r2SCAN predicts that the (0001) surface of HfZrN2 [P63/mmc] (ending in half a plane of Zr over N) has an outward shift δz of outer Zr atoms with respect to mid-slab of -0.25 Å.